First-principles data

r2SCAN+rVV10 predicts that Ca0.4Al0.38Si0.22O1.41 glass (remark: a learned potential made the glass) has a mass density of 2.87 g/cm^3. r2SCAN+rVV10 gives amorphous Ta51Ba25Si17Zr7 oxide (remark: a learned potential made the glass) a mass density of 6.24 g/cm^3. r²SCAN gives hexagonal Li2Zr3N4 (P63/mmc) a ρ of 5.78 g/cm^3, an E_hull (compound itself excluded from the hull) of -7 meV/atom, an E_coh per atom of 5.98 eV atom⁻¹ and a DOS(EF) of 0.06 per eV per atom. r²SCAN predicts that Ca2YAg (P4mm) has a ρ of 3.54 g/cm^3. Experimentally, GaS (hexagonal (lamellar), P63/mmc) has a density of 3.86 g/cm³. r2SCAN+rVV10 gives rhombohedral GaS (R-3m) a ρ of 3.91 g/cm^3, an E_hull (compound itself excluded from the hull) of 6 meV/atom and an E_coh per atom of 3.82 eV atom⁻¹. r2SCAN+U predicts that monoclinic NiFeHTeO6 (P21) has a ρ of 5.74 g/cm^3. r2SCAN+rVV10 predicts that Si0.55Mg0.45O1.55 glass (remark: a learned potential made the glass) has a mass density of 2.67 g/cm^3. r2SCAN+U predicts that orthorhombic Mg5V3O8 (Amm2) has a ρ of 4.35 g/cm^3 and an E_hull (compound itself excluded from the hull) of 7 meV/atom. PBEsol predicts that orthorhombic Ca3Ni2Ge3 (Cmcm) has a ρ of 4.91 g/cm^3, an E_hull (compound itself excluded from the hull) of 17 meV/atom and a DOS(EF) of 0.69 per eV per atom. r2SCAN+rVV10 gives Ba2MnPd3Sb4 (P-4m2) a ρ of 7.69 g/cm^3. r²SCAN gives monoclinic PdRu2O4 (Pm) a ρ of 7.90 g/cm^3, an E_hull (compound itself excluded from the hull) of 50 meV/atom, an E_coh per atom of 4.98 eV atom⁻¹ and a DOS(EF) of 0.49 per eV per atom. a learned potential predicts that amorphous Ge18Si10Se51.1S20.9 has a mass density of 3.214 g/cm^3, a number density of atoms of 30.743 atoms/nm³ and a mean coordination number ⟨r⟩ of 2.565. r²SCAN gives monoclinic V10Fe (C2/m) a ρ of 6.55 g/cm^3. r2SCAN+U predicts that orthorhombic PaVO5 (Pma2) has a ρ of 6.37 g/cm^3 and an E_hull (compound itself excluded from the hull) of -26 meV/atom. r2SCAN+rVV10 gives Al0.45Si0.28Zr0.15Sr0.12O1.655 glass (remark: a learned potential made the glass) a mass density of 3.393 g/cm^3, a Young's modulus of elasticity of 94.812 GPa, an avg. CN of cations of 4.823, a mean bond length of 1.959 Å and a ΔE_form of -3.237 eV atom⁻¹. PBEsol predicts that trigonal Sc2HfN3 (P-3m1) has a ρ of 7.66 g/cm^3, an E_hull (compound itself excluded from the hull) of 12 meV/atom and a DOS(EF) of 0.17 per eV per atom. r2SCAN+U gives Mn6TaO12 (R-3) a ρ of 5.78 g/cm^3. r2SCAN+rVV10 gives orthorhombic CsCeCuS3 (Cmcm) a ρ of 4.55 g/cm^3, an E_hull (compound itself excluded from the hull) of -89 meV/atom and an E_coh per atom of 4.71 eV atom⁻¹. r²SCAN gives BaMg2(PO4)2 (P-3) a ρ of 3.13 g/cm^3, an E_hull (compound itself excluded from the hull) of 26 meV/atom and an E_coh per atom of 5.63 eV atom⁻¹. r2SCAN+U gives monoclinic Mn6Au(P3O10)(P2O7)2 (P21/m) a ρ of 4.02 g/cm^3 and an E_hull (compound itself excluded from the hull) of 45 meV/atom. r2SCAN+rVV10 gives orthorhombic KCuO2 (Cmcm) a ρ of 3.33 g/cm^3, an E_hull (compound itself excluded from the hull) of -66 meV/atom and an E_coh per atom of 3.87 eV atom⁻¹. r2SCAN+rVV10 gives Nb0.39Ti0.36Ba0.25O1.945 glass (remark: a learned potential made the glass) a mass density of 4.630 g/cm^3, a Young's modulus of elasticity of 67.172 GPa, an avg. CN of cations of 6.229, a mean bond length of 2.239 Å and a ΔE_form of -3.174 eV atom⁻¹. a learned potential gives Si0.64Y0.36O1.82 glass a mass density of 3.290 g/cm^3, a number density of atoms of 70.625 atoms/nm³ and a cation coordination number (average) of 4.884. HSE06 predicts that orthorhombic HfGe7N8O4 (Imm2) has a ρ of 5.306 g/cm^3, an average nearest-neighbor distance of 1.830 Å, a lattice parameter a of 5.225 Å, a unit-cell parameter b of 10.44 Å, a unit-cell edge length c of 9.898 Å and an average Ge-site bond length (5 nearest neighbors) of 1.921 Å.